Computed values

Calculations on mobile holes (h⁺) in wurtzite InP with PBEsol on HSE06 bands with spin–orbit coupling yield a transport effective mass along the a axis at room temperature of 0.66 m_e and a conductivity effective mass along the c axis at room temperature of 0.98 m_e.